First-principles data

With r2SCAN meta-GGA, we obtain for Ca3Y2Sb3O14 (C2/m) an E above hull of 54 meV per atom, a cohesive energy Ec of 5.42 eV atom⁻¹, a total DOS at the Fermi energy of 0.22 per eV per atom, a Sommerfeld parameter γ from the bare DOS at EF of 11.4 mJ/(mol K²), a calculated density of 5.13 g cm⁻³ and a formation enthalpy with spin-orbit coupling of -2.602 eV atom⁻¹.

With r2SCAN meta-GGA, we obtain for Pd2AuSn2 (P-3m1) an E above hull of 35 meV per atom, a cohesive energy Ec of 4.00 eV atom⁻¹, a total DOS at the Fermi energy of 0.26 per eV per atom, a Sommerfeld parameter γ from the bare DOS at EF of 3.10 mJ/(mol K²), a calculated density of 10.87 g cm⁻³ and a formation enthalpy with spin-orbit coupling of -0.359 eV atom⁻¹.

Calculations on Sr₂SbO₂Se₂ (C2/m, #12) with r2SCAN meta-GGA yield an E above hull of 138 meV per atom, a cohesive energy Ec of 4.33 eV atom⁻¹, a total DOS at the Fermi energy of 0.28 per eV per atom, a Sommerfeld parameter γ from the bare DOS at EF of 4.69 mJ/(mol K²), a calculated density of 5.22 g cm⁻³ and a formation enthalpy with spin-orbit coupling of -1.918 eV atom⁻¹.

Calculations on CaPd₄Sb₂ (P4₂/mnm, #136) with r2SCAN meta-GGA yield an E above hull of 27 meV per atom, a cohesive energy Ec of 4.03 eV atom⁻¹, a total DOS at the Fermi energy of 0.50 per eV per atom, a Sommerfeld parameter γ from the bare DOS at EF of 8.33 mJ/(mol K²), a calculated density of 8.61 g cm⁻³ and a formation enthalpy with spin-orbit coupling of -0.657 eV atom⁻¹.

With r2SCAN meta-GGA, we obtain for Sc₄Ni₂PtAu (R3̄m, #166) an E above hull of 24 meV per atom, a cohesive energy Ec of 5.08 eV atom⁻¹, a total DOS at the Fermi energy of 0.57 per eV per atom, a Sommerfeld parameter γ from the bare DOS at EF of 10.72 mJ/(mol K²), a calculated density of 8.33 g cm⁻³ and a formation enthalpy with spin-orbit coupling of -0.776 eV atom⁻¹.

With r2SCAN meta-GGA, we obtain for Fe₃Ge (I4/mmm, #139) an E above hull of 48 meV per atom, a cohesive energy Ec of 4.50 eV atom⁻¹, a total DOS at the Fermi energy of 0.57 per eV per atom, a Sommerfeld parameter γ from the bare DOS at EF of 5.36 mJ/(mol K²) and a calculated density of 8.18 g cm⁻³.

Calculations on Ca₂Mg₃Al (R3̄m, #166) with r2SCAN meta-GGA yield an E above hull of 30 meV per atom, a cohesive energy Ec of 2.31 eV atom⁻¹, a total DOS at the Fermi energy of 0.61 per eV per atom, a Sommerfeld parameter γ from the bare DOS at EF of 8.58 mJ/(mol K²) and a calculated density of 1.90 g cm⁻³.

Calculations on La₂Pt₄Ga₃As (P4̄m2, #115) with r2SCAN meta-GGA yield an E above hull of 55 meV per atom, a cohesive energy Ec of 5.26 eV atom⁻¹, a total DOS at the Fermi energy of 0.52 per eV per atom, a Sommerfeld parameter γ from the bare DOS at EF of 12.2 mJ/(mol K²), a calculated density of 11.36 g cm⁻³ and a formation enthalpy with spin-orbit coupling of -1.045 eV atom⁻¹.

Calculations on Ni₂ZnGe (P4/mmm, #123) with r2SCAN meta-GGA yield an E above hull of 64 meV per atom, a cohesive energy Ec of 3.86 eV atom⁻¹, a total DOS at the Fermi energy of 0.43 per eV per atom, a Sommerfeld parameter γ from the bare DOS at EF of 4.04 mJ/(mol K²) and a calculated density of 8.95 g cm⁻³.

Calculations on Ba₈PdAu₂N (Cmmm, #65) with r2SCAN meta-GGA yield an E above hull of 45 meV per atom, a cohesive energy Ec of 3.17 eV atom⁻¹, a total DOS at the Fermi energy of 0.72 per eV per atom, a Sommerfeld parameter γ from the bare DOS at EF of 20.3 mJ/(mol K²), a calculated density of 5.19 g cm⁻³ and a formation enthalpy with spin-orbit coupling of -0.496 eV atom⁻¹.

Calculations on HfPd2Si2 (I4/mmm) with r2SCAN meta-GGA yield an E above hull of 81 meV per atom, a cohesive energy Ec of 5.49 eV atom⁻¹, a total DOS at the Fermi energy of 0.42 per eV per atom, a Sommerfeld parameter γ from the bare DOS at EF of 5.00 mJ/(mol K²), a calculated density of 9.52 g cm⁻³ and a formation enthalpy with spin-orbit coupling of -0.706 eV atom⁻¹.

With r²SCAN+rVV10, we obtain for Ni₃Se₄ (trinickel tetraselenide) (R3̄m, #166) an E above hull of 100 meV per atom, a cohesive energy Ec of 3.93 eV atom⁻¹, a total DOS at the Fermi energy of 0.39 per eV per atom, a Sommerfeld parameter γ from the bare DOS at EF of 6.51 mJ/(mol K²) and a calculated density of 6.80 g cm⁻³. Experimentally, Ni3Se4 (trüstedtite, Fd-3m) has a density of 6.65 g/cm³.

With r2SCAN meta-GGA, we obtain for Ti₃PtAl₂C (Fd3̄m, #227) an E above hull of 0.0 meV per atom, a cohesive energy Ec of 5.89 eV atom⁻¹, a total DOS at the Fermi energy of 0.85 per eV per atom, a Sommerfeld parameter γ from the bare DOS at EF of 13.93 mJ/(mol K²), a calculated density of 6.88 g cm⁻³ and a formation enthalpy with spin-orbit coupling of -0.959 eV atom⁻¹.

Calculations on Sr6IrAg (P-31c) with r2SCAN meta-GGA yield an E above hull of 31 meV per atom, a cohesive energy Ec of 2.77 eV atom⁻¹, a total DOS at the Fermi energy of 0.66 per eV per atom, a Sommerfeld parameter γ from the bare DOS at EF of 12.40 mJ/(mol K²), a calculated density of 3.86 g cm⁻³ and a formation enthalpy with spin-orbit coupling of -0.154 eV atom⁻¹.

With r2SCAN meta-GGA, we obtain for YSn₅ (Pmmn, #59) an E above hull of 132 meV per atom, a cohesive energy Ec of 3.59 eV atom⁻¹, a total DOS at the Fermi energy of 0.45 per eV per atom, a Sommerfeld parameter γ from the bare DOS at EF of 6.42 mJ/(mol K²), a calculated density of 7.16 g cm⁻³ and a formation enthalpy with spin-orbit coupling of -0.186 eV atom⁻¹.

With r2SCAN meta-GGA, we obtain for Ni₃Co₂Se₈ (C2/m, #12) an E above hull of 26 meV per atom, a cohesive energy Ec of 3.69 eV atom⁻¹, a total DOS at the Fermi energy of 0.43 per eV per atom, a Sommerfeld parameter γ from the bare DOS at EF of 13.1 mJ/(mol K²) and a calculated density of 6.67 g cm⁻³.

With r2SCAN meta-GGA, we obtain for CaAg2Ge (Cm) an E above hull of 94 meV per atom, a cohesive energy Ec of 3.23 eV atom⁻¹, a total DOS at the Fermi energy of 0.34 per eV per atom, a Sommerfeld parameter γ from the bare DOS at EF of 3.20 mJ/(mol K²) and a calculated density of 6.54 g cm⁻³.

Calculations on MnRh4Zn5 (C2/m) with r2SCAN meta-GGA yield an E above hull of 10 meV per atom, a cohesive energy Ec of 3.67 eV atom⁻¹, a total DOS at the Fermi energy of 0.21 per eV per atom, a Sommerfeld parameter γ from the bare DOS at EF of 5.0 mJ/(mol K²) and a calculated density of 9.77 g cm⁻³.

With r2SCAN meta-GGA, we obtain for Li₆UTi₂N₆ (P3̄1m, #162) an E above hull of 67 meV per atom, a cohesive energy Ec of 4.70 eV atom⁻¹, a total DOS at the Fermi energy of 0.15 per eV per atom, a Sommerfeld parameter γ from the bare DOS at EF of 5.2 mJ/(mol K²), a calculated density of 5.26 g cm⁻³ and a formation enthalpy with spin-orbit coupling of -1.180 eV atom⁻¹.

Calculations on LaYMg14 (Amm2) with r2SCAN meta-GGA yield an E above hull of 99 meV per atom, a cohesive energy Ec of 1.98 eV atom⁻¹, a total DOS at the Fermi energy of 0.53 per eV per atom, a Sommerfeld parameter γ from the bare DOS at EF of 20.2 mJ/(mol K²) and a calculated density of 2.39 g cm⁻³.

With r2SCAN meta-GGA, we obtain for Y₈CuIn₃ (P6₃mc, #186) an E above hull of 0.0 meV per atom, a cohesive energy Ec of 4.09 eV atom⁻¹, a total DOS at the Fermi energy of 0.76 per eV per atom, a Sommerfeld parameter γ from the bare DOS at EF of 21.5 mJ/(mol K²) and a calculated density of 5.59 g cm⁻³.

Calculations on La2YRh4Ge3 (P-4m2) with r2SCAN meta-GGA yield an E above hull of 35 meV per atom, a cohesive energy Ec of 5.49 eV atom⁻¹, a total DOS at the Fermi energy of 0.49 per eV per atom, a Sommerfeld parameter γ from the bare DOS at EF of 11.7 mJ/(mol K²) and a calculated density of 8.35 g cm⁻³.

With r2SCAN meta-GGA, we obtain for Sr₂Mg₄Ge₃Si (P4̄m2, #115) an E above hull of 58 meV per atom, a cohesive energy Ec of 3.11 eV atom⁻¹, a total DOS at the Fermi energy of 0.24 per eV per atom, a Sommerfeld parameter γ from the bare DOS at EF of 5.6 mJ/(mol K²) and a calculated density of 3.71 g cm⁻³.

With r2SCAN meta-GGA, we obtain for SrAg₈Ga₄ (I4/mmm, #139) an E above hull of 49 meV per atom, a cohesive energy Ec of 2.91 eV atom⁻¹, a total DOS at the Fermi energy of 0.26 per eV per atom, a Sommerfeld parameter γ from the bare DOS at EF of 7.9 mJ/(mol K²) and a calculated density of 8.61 g cm⁻³.

Calculations on La₈Co₃Ir (Cm, #8) with r2SCAN meta-GGA yield an E above hull of 146 meV per atom, a cohesive energy Ec of 4.47 eV atom⁻¹, a total DOS at the Fermi energy of 0.71 per eV per atom, a Sommerfeld parameter γ from the bare DOS at EF of 20.2 mJ/(mol K²), a calculated density of 6.09 g cm⁻³ and a formation enthalpy with spin-orbit coupling of -0.066 eV atom⁻¹.

Calculations on Mg₃Rh₄Al (P4/mmm, #123) with r2SCAN meta-GGA yield an E above hull of 8 meV per atom, a cohesive energy Ec of 4.49 eV atom⁻¹, a total DOS at the Fermi energy of 0.39 per eV per atom, a Sommerfeld parameter γ from the bare DOS at EF of 7.36 mJ/(mol K²) and a calculated density of 7.42 g cm⁻³.

With r2SCAN meta-GGA, we obtain for V₆RuGa (Pm3̄, #200) an E above hull of 26 meV per atom, a cohesive energy Ec of 4.93 eV atom⁻¹, a total DOS at the Fermi energy of 0.83 per eV per atom, a Sommerfeld parameter γ from the bare DOS at EF of 15.68 mJ/(mol K²) and a calculated density of 7.42 g cm⁻³.

Calculations on Sr3Ce2UP6 (C2/m) with r²SCAN+rVV10 yield an E above hull of 0.0 meV per atom, a cohesive energy Ec of 4.94 eV atom⁻¹, a total DOS at the Fermi energy of 0.89 per eV per atom, a Sommerfeld parameter γ from the bare DOS at EF of 25.1 mJ/(mol K²), a calculated density of 5.07 g cm⁻³ and a formation enthalpy with spin-orbit coupling of -1.466 eV atom⁻¹.

With r2SCAN meta-GGA, we obtain for Y6NiGe2 (P-62m) an E above hull of 69 meV per atom, a cohesive energy Ec of 4.70 eV atom⁻¹, a total DOS at the Fermi energy of 0.77 per eV per atom, a Sommerfeld parameter γ from the bare DOS at EF of 16.29 mJ/(mol K²) and a calculated density of 5.39 g cm⁻³.

With r2SCAN meta-GGA, we obtain for Ag₈Ga₆Sn (R3̄, #148) an E above hull of 104 meV per atom, a cohesive energy Ec of 2.79 eV atom⁻¹, a total DOS at the Fermi energy of 0.34 per eV per atom, a Sommerfeld parameter γ from the bare DOS at EF of 12.0 mJ/(mol K²), a calculated density of 8.28 g cm⁻³ and a formation enthalpy with spin-orbit coupling of 0.094 eV atom⁻¹.

Calculations on Sc₃Pd₅In (P6₃/mcm, #193) with r2SCAN meta-GGA yield an E above hull of 60 meV per atom, a cohesive energy Ec of 4.73 eV atom⁻¹, a total DOS at the Fermi energy of 0.45 per eV per atom, a Sommerfeld parameter γ from the bare DOS at EF of 9.54 mJ/(mol K²) and a calculated density of 8.31 g cm⁻³.

Calculations on La₂Pd₄BiAs₃ (P4̄m2, #115) with r2SCAN meta-GGA yield an E above hull of 80 meV per atom, a cohesive energy Ec of 4.42 eV atom⁻¹, a total DOS at the Fermi energy of 0.59 per eV per atom, a Sommerfeld parameter γ from the bare DOS at EF of 13.9 mJ/(mol K²), a calculated density of 9.01 g cm⁻³ and a formation enthalpy with spin-orbit coupling of -0.893 eV atom⁻¹.